Simulation summary

Q: What does HSE06 give for Tl2CaF4 in #139?
A: The calculated direct band gap is 5.09 eV, the bandgap calculated with spin–orbit coupling (SOC) is 4.83 eV and the calculated spin-orbit-corrected direct band-gap energy is 4.89 eV.

Task: estimate the PBE0 result for BaSc2O4 in #63.
Answer: calculated direct band gap 4.99 eV, bandgap calculated with spin–orbit coupling (SOC) 4.94 eV, density 5.15 g/cm3 and formation energy ΔE_cp relative to the most competing phases 90 meV/atom

Task: estimate the HSE06 result for rutile SnO2.
Answer: calculated direct band gap 2.93 eV, density 6.94 g/cm3 and formation energy ΔE_cp relative to the most competing phases -458 meV/atom
In experiments on SnO2 (P42/mnm), the band gap is 3.7 eV (rutile, 0 K) and the density is 7 g/cm³ (288 to 298 K).

Q: What does r²SCAN give for Na2MgB4N4H20 in I41/a?
A: The calculated direct band gap is 5.65 eV.